DFT results

| Compound | Space group | Theory | Result |
|---|---|---|---|
| LiB₃₂P₃₂ | P-43m | r²SCAN+rVV10 | unit-cell volume (65 atoms) 749.4 Å³ |
| CaAlSiN3 | Cc | r2SCAN | unit-cell volume (24 atoms) 280.3 Å³ |
| NiPt₅Sb | P4/mmm | PET-OMat-S (machine-learned potential) | unit-cell volume 117.4 Å³; number of formula units Z 1 |
| Cu₅Co | Cmmm | HSE06 | unit-cell volume 145.4 Å³; number of atoms in the cell 12; volume per atom 12.11 Å³ |
| indium monoxide (InO) | I4/mmm | MACE-MPA-0+D3(BJ) (machine-learned potential) | unit-cell volume (Z = 4) 148.9 Å³ |
| Sn₂CuAs₂ | R-3m | rev-vdW-DF2 | unit-cell volume (hexagonal axes) 343.1 Å³; number of formula units Z 3 |
| Ni3InAl2 | P4/mmm | r2SCAN | unit-cell volume 77.17 Å³; number of atoms in the cell 6 |
| anti-CdCl2-type diyttrium carbide | - | PBEsol | unit-cell volume (hexagonal axes, 9 atoms) 200.5 Å³; volume per atom 22.28 Å³ |